DFT results

We ran r²SCAN on CaGa2N2 (R-3m) and found that its magnetic moment is 0.00 μB per atom.
When CrNi15Al4 (P4/mmm) is calculated with r²SCAN, the magnetic moment is 0.08 μB per atom.
We ran AM05+U on GdScCu2O2Te2 (P4mm) and found that its magnetic moment is 0.88 μB per atom.
When K2Y2PuS6 (C2/m) is calculated with r2SCAN+rVV10, the magnetic moment is 0.36 μB per atom.
We ran r2SCAN+U on Cr(OH)F (P212121) and found that its magnetic moment is 0.00 μB per atom.
When FeIr2Rh (I-4m2) (at 2 GPa) is calculated with mBEEF, the magnetic moment is 0.86 μB per atom.
We ran r²SCAN on Si4O7Te (P-3) and found that its magnetic moment is 0.00 μB per atom.
When Rb2TcCl4F2 (C2/m) is calculated with r2SCAN+rVV10, the magnetic moment is 0.00 μB per atom.